Task: estimate the N12-SX result for NiAuPb2 (P-3m1, #164) (-1.2% biaxial strain in the (10-10) plane).
Answer: density of states within about 0.2 eV of the Fermi energy 0.397 states/eV per atom and mean magnitude of the group velocity on the Fermi surface 9.877 10⁵ m/s

Task: estimate the DFT-HSE06 result for Ge in place of Si at the interface of CoSi2(110) on Si(110) (1.59×10¹⁴ per cm²) (remark: an idealized interface; the same calculation in r2SCAN failed its lab check).
Answer: electron Schottky barrier height shift, doped minus undoped 0.00 eV

Q: What does r²SCAN+rVV10 give for CsAgO (I4/mmm, #139)?
A: The DOS effective mass m_d* of the conduction band is 0.46 m_e, the effective DOS N_c (T = 300 K) is 7.8e+18 cm^-3, the energy distance from the lowest conduction band to the next is 0.13 eV, the hole effective mass is 2.8 m_e, the density of states effective mass of holes is 3.9 m_e and the N_V (300 K) is 1.9e+20 cm^-3.

Q: What does r²SCAN+rVV10 give for Fr3Sb (P63/mmc)?
A: The onset of interband transitions is 0.37 eV, the α_s (opaque sample) is 72 %, the luminous transmittance T_lum for a 10 nm thin film is 49 %, the hyperbolic bandwidth is 0.00 eV and the average interband contribution to Im(ε) in the 800–2500 nm range is 3.9.

Q: What does r²SCAN+rVV10 give for RbKMnSe2S (C2/m, #12)?
A: The DOS effective mass m_d* of the conduction band is 8.2 m_e, the effective DOS N_c (T = 300 K) is 5.9e+20 cm^-3, the energy of the next same-spin conduction band above the lowest conduction band is 0.00 eV, the hole effective mass is 7.2 m_e, the density of states effective mass of holes is 12 m_e and the N_V (300 K) is 1e+21 cm^-3.

Task: estimate the r²SCAN with HSE06 band edges result for an Al-on-Si substitution (Al_Si) in wurtzite-stannite CZSiS (in the growth that favours it most).
Answer: formation energy E_f of the defect with charge 0 for a Fermi level at the top of the valence band 1.02 eV and formation energy E_f of the defect with charge -1 for a Fermi level at the top of the valence band 1.18 eV

Q: What does DFT-r2SCAN give for interstitial H in LaPd5Ge3 (Cmcm)?
A: The H binding energy (one added atom) is -0.13 eV, the relaxation volume Ω_rel of an interstitial hydrogen atom is 3.3 Å³ and the change in total magnetic moment of the cell on adding one H atom is 0.00 μB.

Task: estimate the DFT-r2SCAN result for Sc3Hf5As8 (R-3m, #166).
Answer: unscreened plasma energy of the conduction electrons 4.81 eV, unscreened plasma energy (minimum over polarisation directions) 4.67 eV, energy of the lowest-lying plasmon 18.92 eV, α_s (opaque sample) 50 %, luminous transmittance T_lum for a 10 nm thin film 41 % and hyperbolic bandwidth 0.00 eV

Q: What does DFT-HSE06 give for Na2(H2SeO3)(SeO4)·H2O (Cmc21, #36)?
A: The electronic contribution to the dielectric constant is 2.49, the RI is 1.58, the Δn is 0.040, the electronic zero-frequency reflectivity R(0) is 0.050 and the α_el is 14.5 Å³ per formula unit.

Q: What does DFT-r2SCAN give for a (101) thin film of ScTa2Ga4 (about 13 Å thick (on the ordered crystal's own axes), with Zn for the outermost Ga)?
A: The workfunction is 4.53 eV.

Task: estimate the r²SCAN+U shifted to the HSE06 gap result for Bi2NiRuO8 (Cmmm, #65).
Answer: computed energy difference ΔE (absorption onset minus band gap) 0.30 eV, threshold energy for direct absorption of 10 per micrometer 1.43 eV, coefficient of direct absorption for 589 nm light 40 per μm and ideal solar cell efficiency for a 0.5 μm thick absorber with direct absorption only 22.5 %

Q: What does r²SCAN+rVV10 give for CH6MnN10 (P21/c, #14)?
A: The electron band mass is 2.50 m_e.